Simulation summary

| Formula | Space group | Functional | Remark | Result |
|---|---|---|---|---|
| V₂Sn₃S₁₀ | C2/m, monoclinic | rVV10 | - | unit cell volume (Z = 2) 643.8 Å³ |
| Ta₂V₃CN₄ | P3m1, trigonal | DFT (PBE) | - | unit cell volume (10 atoms) 97.65 Å³ |
| AlB2-type NbB₂ | - | DFT (PBE) | - | unit cell volume (3 atoms) 27.74 Å³ |
| Sc₂AsPSe₈ | P1, triclinic | PET-MAD-S 1.6+D3(BJ) (machine-learned potential) | - | unit cell volume (Z = 1) 305.4 Å³ |
| SrPb₅Se₆ | C2/m, monoclinic | HSE06 hybrid DFT | - | unit cell volume 712.7 Å³; number of formula units Z 2; volume per atom 29.69 Å³ |
| CaMgNH | C2, monoclinic | PET-OMat-S (machine-learned potential) | - | unit cell volume (Z = 8) 427.8 Å³ |
| Ti₄ZnC₃ | P6₃/mmc, hexagonal | r2SCAN meta-GGA | - | unit cell volume (16 atoms) 191.5 Å³ |
| ZrNb₃C₄ | R3̄m, rhombohedral | r2SCAN meta-GGA | - | unit cell volume (hexagonal axes) 279.7 Å³; number of formula units Z 3 |
| InPd2SnBi | C2/m | DFT (PBEsol) | - | unit cell volume 441.7 Å³; number of atoms in the cell 20 |
| Mn₄Fe₈NiPt | C2, monoclinic | DFT (PBEsol) | doubtful | unit cell volume 302.4 Å³; number of formula units Z 2 |
| Tl2Cd2CuO6 | I4/mmm | r2SCAN meta-GGA | - | unit cell volume 295.2 Å³; number of atoms in the cell 22 |
| CuAs₂O₆ | C2/m, monoclinic | r2SCAN meta-GGA | - | unit cell volume 178.7 Å³; number of formula units Z 2 |